Computed values

Within r2SCAN, HfPtAl [P-62m] is found to have a phonon-limited resistivity at 300 K of 63 μΩ cm.